{"compound": "PtTe2I", "space_group": "C2/m", "method": "r2SCAN+rVV10", "number of electrons in occupied 5d states per Pt atom": 8.9, "centre of gravity of the occupied Pt 5d states with respect to the Fermi energy [eV]": -3.83, "number of electrons in occupied 5s states per Te atom": 1.9, "centre of gravity of the occupied Te 5s states with respect to the Fermi energy [eV]": -11.51, "number of electrons in occupied 5p states per Te atom": 3.9, "centre of gravity of the occupied Te 5p states with respect to the Fermi energy [eV]": -3.52}
{"compound": "ZnAsF5", "space_group": "C2/c", "method": "r2SCAN", "number of electrons in occupied 3d states per Zn atom": 9.9, "occupied Zn 3d band centre relative to the VBM [eV]": -3.45, "number of electrons in occupied 4s states per As atom": 1.6, "occupied As 4s band centre relative to the VBM [eV]": -6.46, "number of electrons in occupied 4p states per As atom": 1.3, "occupied As 4p band centre relative to the VBM [eV]": -4.33}
{"compound": "Bi2Ta3Se6", "space_group": "P63/mcm", "method": "r2SCAN+rVV10", "number of electrons in occupied 6s states per Bi atom": 1.9, "centre of gravity of the occupied Bi 6s states with respect to the Fermi energy [eV]": -11.01, "number of electrons in occupied 6p states per Bi atom": 2.8, "centre of gravity of the occupied Bi 6p states with respect to the Fermi energy [eV]": -2.74, "number of electrons in occupied 5d states per Ta atom": 4.0, "centre of gravity of the occupied Ta 5d states with respect to the Fermi energy [eV]": -2.84}
{"compound": "ScHfIrAu", "space_group": "P4mm", "method": "r2SCAN", "number of electrons in occupied 3d states per Sc atom": 1.8, "centre of gravity of the occupied Sc 3d states with respect to the Fermi energy [eV]": -2.71, "number of electrons in occupied 5d states per Hf atom": 3.0, "centre of gravity of the occupied Hf 5d states with respect to the Fermi energy [eV]": -3.31, "number of electrons in occupied 5d states per Ir atom": 8.0, "centre of gravity of the occupied Ir 5d states with respect to the Fermi energy [eV]": -3.53}
{"compound": "Rb₂GdYS₄", "space_group": "P3̄m1", "method": "r2SCAN+rVV10", "number of electrons in occupied 4p states per Rb atom": 6.0, "occupied Rb 4p band centre relative to the VBM [eV]": -10.08, "number of electrons in occupied 5d states per Gd atom": 1.8, "number of electrons in occupied 4f states per Gd atom": 7.1, "occupied Gd 4f band centre relative to the VBM [eV]": -3.68, "number of electrons in occupied 4d states per Y atom": 1.7}
{"compound": "Sr₂Au₃GaGe₄", "space_group": "P4̄m2", "method": "r2SCAN", "number of electrons in occupied 5d states per Au atom": 9.6, "centre of gravity of the occupied Au 5d states with respect to the Fermi energy [eV]": -5.24, "number of electrons in occupied 4s states per Ga atom": 1.2, "centre of gravity of the occupied Ga 4s states with respect to the Fermi energy [eV]": -6.48, "number of electrons in occupied 4p states per Ga atom": 2.2, "centre of gravity of the occupied Ga 4p states with respect to the Fermi energy [eV]": -4.35}
{"compound": "C₆H₆BrNO₂", "space_group": "P2₁/c", "method": "r2SCAN+rVV10", "number of electrons in occupied 2p states per N atom": 3.4, "occupied N 2p band centre relative to the VBM [eV]": -6.90, "number of electrons in occupied 4p states per Br atom": 5.7, "occupied Br 4p band centre relative to the VBM [eV]": -0.27}
{"compound": "Hf₃Pd₄In₂", "space_group": "P3̄m1", "method": "r2SCAN", "number of electrons in occupied 5d states per Hf atom": 2.9, "centre of gravity of the occupied Hf 5d states with respect to the Fermi energy [eV]": -2.59, "number of electrons in occupied 4d states per Pd atom": 9.2, "centre of gravity of the occupied Pd 4d states with respect to the Fermi energy [eV]": -3.71, "number of electrons in occupied 5s states per In atom": 1.1, "centre of gravity of the occupied In 5s states with respect to the Fermi energy [eV]": -6.54}
{"compound": "HfNiPdSn", "space_group": "F4̄3m", "method": "r2SCAN", "number of electrons in occupied 5s states per Sn atom": 1.3, "centre of gravity of the occupied Sn 5s states with respect to the Fermi energy [eV]": -8.76, "number of electrons in occupied 5p states per Sn atom": 3.1, "centre of gravity of the occupied Sn 5p states with respect to the Fermi energy [eV]": -3.96}
{"compound": "Fr₂Cu₂VTe₄", "space_group": "C222", "method": "r2SCAN+rVV10", "number of electrons in occupied 3d states per Cu atom": 9.8, "centre of gravity of the occupied Cu 3d states with respect to the Fermi energy [eV]": -2.59, "number of electrons in occupied 3d states per V atom": 3.8, "centre of gravity of the occupied V 3d states with respect to the Fermi energy [eV]": -1.90, "number of electrons in occupied 5s states per Te atom": 1.8, "centre of gravity of the occupied Te 5s states with respect to the Fermi energy [eV]": -11.40}
{"compound": "KCuSnCl₆", "space_group": "P3̄1c", "method": "r2SCAN+rVV10", "number of electrons in occupied 3p states per K atom": 6.0, "occupied K 3p band centre relative to the VBM [eV]": -13.72, "number of electrons in occupied 3d states per Cu atom": 9.8, "occupied Cu 3d band centre relative to the VBM [eV]": -0.52, "number of electrons in occupied 5s states per Sn atom": 0.9, "occupied Sn 5s band centre relative to the VBM [eV]": -8.67}
{"compound": "CuZn₃W₄O₁₆", "space_group": "P2", "method": "r2SCAN+U", "number of electrons in occupied 2p states per O atom": 4.9, "occupied O 2p band centre relative to the VBM [eV]": -2.95}
{"compound": "SbO2(OH)", "space_group": "Fdd2", "method": "r2SCAN", "number of electrons in occupied 1s states per H atom": 0.3, "occupied H 1s band centre relative to the VBM [eV]": -6.79}
{"compound": "CaNiAl₂", "space_group": "Cmcm", "method": "r2SCAN", "number of electrons in occupied 3d states per Ni atom": 9.0, "centre of gravity of the occupied Ni 3d states with respect to the Fermi energy [eV]": -2.05, "number of electrons in occupied 3p states per Al atom": 2.6, "centre of gravity of the occupied Al 3p states with respect to the Fermi energy [eV]": -2.74}
{"compound": "Sm₅Ge₃C", "space_group": "P6₃/mcm", "method": "r2SCAN", "number of electrons in occupied 5d states per Sm atom": 2.0, "number of electrons in occupied 4s states per Ge atom": 1.4, "centre of gravity of the occupied Ge 4s states with respect to the Fermi energy [eV]": -7.77, "number of electrons in occupied 4p states per Ge atom": 3.1, "centre of gravity of the occupied Ge 4p states with respect to the Fermi energy [eV]": -1.52, "number of electrons in occupied 2p states per C atom": 3.2}
{"compound": "Hf2Ti3Cu2", "space_group": "R3m", "method": "r2SCAN", "number of electrons in occupied 5d states per Hf atom": 3.2, "centre of gravity of the occupied Hf 5d states with respect to the Fermi energy [eV]": -2.01, "number of electrons in occupied 3d states per Ti atom": 3.0, "centre of gravity of the occupied Ti 3d states with respect to the Fermi energy [eV]": -1.43, "number of electrons in occupied 3d states per Cu atom": 9.6, "centre of gravity of the occupied Cu 3d states with respect to the Fermi energy [eV]": -3.54}